r2SCAN+rVV10 gives monoclinic CdBiSb in C2/m an avg. Bader vol. (Cd) of 23.9 Å³, an avg. Bader vol. (Bi) of 30.8 Å³ and an avg. Bader vol. (Sb) of 31.4 Å³.
r2SCAN gives hexagonal MgWN2 in P63/mmc an E_form of -1.07 eV atom⁻¹.
r2SCAN+U+rVV10 gives CsZnCrCl6 in P312 a site-averaged Cr spin moment (incl. induced contributions) of 3 μB.
r2SCAN gives tetragonal MgSnTeO6 in P42nm a magnetic moment per atom of 0.00 μ_B/atom.
r2SCAN predicts that Y3In5 in Cmmm has a bulk modulus B0 of 61 GPa.
r2SCAN predicts that trigonal BaCaAu2Sn2 in P-3m1 has an unscreened intraband plasma energy of 3.52 eV, a smallest principal Drude plasma energy ħω_p of 2.96 eV, a lowest bulk plasmon energy of 10.95 eV, an αs (opaque sample) of 51 %, a VLT (10 nm film) of 24 % and a width of the hyperbolic frequency range of 0.00 eV.
r2SCAN predicts that YWN3 in P21/m (at 300 K) has a κ-weighted median phonon group velocity for transport along the most conductive direction of 2.5 km/s and a median lifetime of heat-carrying phonons along the direction of highest thermal conductivity of 9.0 ps.
r2SCAN gives monoclinic Y2Mg3Pd2 in C2/m a shear modulus of 29.6 GPa, a modulus of elasticity of 77.6 GPa, a Poisson's ratio of 0.31, a density of 5.04 g/cm³, a bulk modulus −V(∂P/∂V) of 68.2 GPa and an elastic anisotropy (universal index) of 0.68.
HSE06 gives monoclinic Cd5Be3S7Te in Cm (-3% axial strain in the [010] direction) a theoretical bandgap energy of 2.16 eV.
r2SCAN+U predicts that Fe17O18 in P-1 has a shear modulus of 64.4 GPa, a modulus of elasticity of 171 GPa, a Poisson's ratio of 0.33, a density of 5.67 g/cm³, a bulk modulus −V(∂P/∂V) of 165 GPa and an elastic anisotropy (universal index) of 0.09.
HSE06 gives tetragonal Nb4MnCrB4 in P4/m a V/N of 11.2 Å^3/atom.
HSE06 gives I_Te in orthorhombic LaYTe3 in Cmcm (multiplicity 4, Wyckoff letter c, fractional position 0, 0.91, 0.25) a transition level ε(1+/0) measured from the VBM of 0.55 eV and a transition level ε(1+/0) measured down from the CBM of 0.02 eV.
r2SCAN+rVV10 gives monoclinic C10H16ClCuN4S2 in C2/c a first-neighbor distance r(H–C) of 1.08 Å, a first-neighbor distance r(N–C) of 1.35 Å, a first-neighbor distance r(C–S) of 1.70 Å, a first-neighbor distance r(Cu–S) of 2.19 Å and a first-neighbor distance r(Cu–Cl) of 2.25 Å.
r2SCAN+rVV10 shifted to the HSE06 gap gives monoclinic K2Cu2HgCl6 in C2/m a theoretical optical absorption onset relative to Eg of 0.23 eV, a threshold energy for direct absorption of 10 per micrometer of 2.48 eV, an α at 589 nm (direct transitions only) of 3.4 per μm and a theoretical maximum power conversion efficiency of a 0.5 μm thick solar cell from direct absorption of 20.4 %.
r2SCAN+rVV10 with HSE06 band edges predicts that Co on Nd's site in TlNdS2 in R-3m (in the growth that favours it most) (remark: further charges may be stable) has a formation energy (charge -1, Fermi level at VBM) of 2.13 eV, a formation energy (charge -2, Fermi level at VBM) of 3.10 eV, a formation energy (charge -3, Fermi level at VBM) of 5.50 eV and a formation energy (charge -4, Fermi level at VBM) of 8.11 eV.
r2SCAN+rVV10 predicts that C16H8Cl2Cu2N4O2 in P-1 has an E_above_hull of 234 meV atom⁻¹, a cohesive energy of 5.37 eV atom⁻¹ and a density of 2.32 g/cm³.
r2SCAN predicts that Mg2Pd3Au in Cmmm has an elastic modulus c11 of 183 GPa, an elastic modulus c12 of 90.6 GPa, an elastic modulus c13 of 118 GPa, an elastic modulus c22 of 177 GPa, an elastic modulus c23 of 110 GPa and an elastic modulus c33 of 153 GPa.
r2SCAN predicts that chalcopyrite AGSe has an in-plane (ab) electron effective mass of 0.12 m_e and a me*[001] of 0.10 m_e.
rVV10 predicts that rhombohedral Ag2HfI6 in R-3 (remark: without LO-TO splitting) has a highest-frequency Γ mode without LO–TO splitting of 135 cm-1.
r2SCAN gives a (112) slab of orthorhombic Co5Ge in Cmme an E_surf of 1.71 J/m².
rVV10 predicts that triclinic HfS2BrCl in P1 has a bulk modulus B0 of 25 GPa.
r2SCAN predicts that rhombohedral LaRh2Ir in R-3m has a resistivity × MFP, worst axis of 16.8 ×10⁻¹⁶ Ω m².
LDA gives tetragonal Ti2Rh2CoCuAl2 in P-4m2 a lowest zone-centre optic mode frequency (negative when imaginary) of 114.3 cm-1.
r2SCAN+rVV10 predicts that trigonal ScMgBi2 in P-3m1 has a magnetic moment per atom of 0.00 μ_B/atom.